Simulation summary

According to r2SCAN+rVV10, C3H6ClN3O4 (Cmc2_1) has an energy above hull of 590 meV/atom, a cohesive energy of 4.02 eV/atom and a density of 1.85 g/cm³.